Simulation summary

We ran r2SCAN+rVV10 on Sr2PdAuSb2 (#187) and found that its CIELAB lightness L* is 71, its a* (CIELAB colour) is -6, its CIELAB b* (+ yellow, − blue) is 3 and its C* (CIELAB color) is 7.